- ScHfN2 (space group R-3m): r2SCAN meta-GGA colour CIELAB (L*) 89, colour CIELAB (a*) -8, colour CIELAB (b*) 99, colour CIELAB (C*) 99